Computed values

At the r2SCAN+rVV10 level, the interface between Pb(001) and rhombohedral perovskite-structured LaAlO3(11−20) (remark: this method failed a lab check: a work of adhesion's change between two substrates) shows an interfacial cleavage energy of 0.48 J m⁻², a W_adh (upper limit 2 × metal surface energy) of 0.48 J m⁻² and a contact angle θ of 88 deg.
At the r2SCAN+rVV10 level, Ta(110) grown on Ir2Si(010), lattice match 2 shows a work of separation (WoS) of 5.68 J m⁻², a smallest cross-interface atomic separation of 2.51 angstrom and a Φ(Ta) − Φ(Ir2Si) of -0.153 eV.
At the r2SCAN+rVV10 level, the interface between Fe(110) and rock salt-structured KCl(110) (remark: this method failed a lab check: a work of adhesion's change between two substrates) shows an interfacial cleavage energy of 0.60 J m⁻², a W_adh (upper limit 2 × metal surface energy) of 0.60 J m⁻² and a contact angle θ of 142 deg.
At the r2SCAN+rVV10 level, Fm-3m Al(111) on Fddd Ag2SO4(001) (remark: this method failed a lab check: work of separation) shows a work of separation (WoS) of 1.36 J m⁻².
At the r2SCAN+rVV10 level, Pnma LaAsTe(101) on P-421m BaTe3(100) shows a work of separation (WoS) of 0.42 J m⁻², a smallest cross-interface atomic separation of 3.22 angstrom and an interface dipole (ID) of -1.07 eV.
At the r2SCAN+rVV10 level, Fm-3m TaC(100) on I4/mcm Hf2Si(001) shows a work of separation (WoS) of 4.13 J m⁻², a smallest cross-interface atomic separation of 2.27 angstrom and a Φ(TaC) − Φ(Hf2Si) of -0.535 eV.
According to r2SCAN+rVV10, ZrGe2(001) grown on B4C(010) (remark: this method failed a lab check: work of separation) has a work of separation (WoS) of 2.85 J m⁻².
At the r2SCAN+rVV10 level, Y2GeO5(20-1) grown on Si(110) shows a work of separation (WoS) of 1.50 J m⁻², a smallest cross-interface atomic separation of 1.68 angstrom and an interface dipole (ID) of -1.95 eV.
According to r2SCAN+rVV10, the interface between RuAl(110) and rock salt-structured BaO(001) (remark: this method failed a lab check: a work of adhesion's change between two substrates) has an interfacial cleavage energy of 0.97 J m⁻², a W_adh (upper limit 2 × metal surface energy) of 0.97 J m⁻² and a contact angle θ of 130 deg.
According to r2SCAN+rVV10, HfN(100) grown on Pa(101) has a work of separation (WoS) of 3.36 J m⁻², a smallest cross-interface atomic separation of 2.63 angstrom and a Φ(HfN) − Φ(Pa) of -1.41 eV.
According to r2SCAN+rVV10, MoN(10-10) grown on CrB4(101) has a work of separation (WoS) of 4.05 J m⁻², a smallest cross-interface atomic separation of 1.56 angstrom and a Φ(MoN) − Φ(CrB4) of -0.45 eV.
At the r2SCAN+rVV10 level, Pt(100) grown on Ir(100), lattice match 3 shows a work of separation (WoS) of 5.96 J m⁻², a smallest cross-interface atomic separation of 2.74 angstrom and a Φ(Pt) − Φ(Ir) of 0.154 eV.
According to r2SCAN+rVV10, Pt(100) grown on BaHfN2(001) (remark: this method failed a lab check: work of separation) has a work of separation (WoS) of 2.16 J m⁻².
According to r2SCAN+rVV10, hexagonal Si3N4(10-10) grown on Bi2S3(100) has a work of separation (WoS) of 0.91 J m⁻², a smallest cross-interface atomic separation of 1.69 angstrom and an interface dipole (ID) of 1.88 eV.
At the r2SCAN+rVV10 level, MgSe2(110) grown on Zn3P2(100) shows a work of separation (WoS) of 0.969 J m⁻², a smallest cross-interface atomic separation of 2.32 angstrom and an interface dipole (ID) of 0.0351 eV.
At the r2SCAN+rVV10 level, P63/mmc Re(10-11) on R-3m RbLaO2(10-14), fit 2 (remark: this method failed a lab check: work of separation) shows a work of separation (WoS) of 1.47 J m⁻².
According to r2SCAN+rVV10, Dy(10-11) grown on CaO(100) (remark: this method failed a lab check: work of separation) has a work of separation (WoS) of 1.16 J m⁻².
At the r2SCAN+rVV10 level, P-3m1 Ba5Nb4O15(0001) on P63mc GaN(11-20) shows a work of separation (WoS) of 0.743 J m⁻², a smallest cross-interface atomic separation of 2.02 angstrom and an interface dipole (ID) of -2.65 eV.
At the r2SCAN+rVV10 level, TiSi2(010) (Fddd) grown on SiC(110) (F-43m) (remark: this method failed a lab check: work of separation) shows a work of separation (WoS) of 2.94 J m⁻².
At the r2SCAN+rVV10 level, the interface between Sb(0001) and TiSi2(111) (C54 type) shows an interfacial cleavage energy of 0.70 J m⁻², a W_adh (upper limit 2 × metal surface energy) of 0.60 J m⁻², a contact angle θ of 0 deg and an interface distance d_int of 2.06 angstrom.
According to r2SCAN+rVV10, Ni(100) grown on Nb4N5(001) has a work of separation (WoS) of 2.82 J m⁻², a smallest cross-interface atomic separation of 1.93 angstrom and a Φ(Ni) − Φ(Nb4N5) of 2.03 eV.
According to r2SCAN+rVV10, F-43m TiNiSn(110) on I-42d CuGaS2(110) has a work of separation (WoS) of 1.90 J m⁻², a smallest cross-interface atomic separation of 2.29 angstrom and an interface dipole (ID) of -0.690 eV.
At the r2SCAN+rVV10 level, FeSn2(110) grown on Nb2AlC(0001) shows a work of separation (WoS) of 3.58 J m⁻², a smallest cross-interface atomic separation of 2.74 angstrom and a Φ(FeSn2) − Φ(Nb2AlC) of -0.36 eV.
According to r2SCAN+rVV10, Ni3Sn4(100) grown on CaSb2O6(10-12) (remark: this method failed a lab check: work of separation) has a work of separation (WoS) of 1.52 J m⁻².
At the r2SCAN+rVV10 level, Fm-3m CoO(100) on P212121 BaGeO3(001) shows a work of separation (WoS) of 0.850 J m⁻², a smallest cross-interface atomic separation of 2.14 angstrom and an interface dipole (ID) of 1.77 eV.
At the r2SCAN+rVV10 level, LaRh(010) grown on KNiF3(100) (remark: this method failed a lab check: work of separation) shows a work of separation (WoS) of 2.45 J m⁻².
According to r2SCAN+rVV10, BeS(110) grown on Te2O5(001) has a work of separation (WoS) of 1.09 J m⁻², a smallest cross-interface atomic separation of 1.56 angstrom and an interface dipole (ID) of 0.789 eV.
According to r2SCAN+rVV10, the interface between Be(0001) and B-terminated aluminium diboride-structured MgB2(0001) has an interfacial cleavage energy of 4.31 J m⁻², a W_adh (upper limit 2 × metal surface energy) of 3.99 J m⁻², a contact angle θ of 0 deg and an interface distance d_int of 1.54 angstrom.
At the r2SCAN+rVV10 level, MgCl2(0001) grown on Li2Te(110), lattice match 3 shows a work of separation (WoS) of 0.131 J m⁻², a smallest cross-interface atomic separation of 3.34 angstrom and an interface dipole (ID) of -0.227 eV.
At the r2SCAN+rVV10 level, V(110) grown on monoclinic Al2O3(100) (remark: this method failed a lab check: work of separation) shows a work of separation (WoS) of 1.02 J m⁻².
According to r2SCAN+rVV10, V(100) grown on Ag2GeS3(110) (remark: this method failed a lab check: work of separation) has a work of separation (WoS) of 3.91 J m⁻².
At the r2SCAN+rVV10 level, LaH2(110) grown on Ho2O2Se(0001) (remark: this method failed a lab check: work of separation) shows a work of separation (WoS) of 0.84 J m⁻².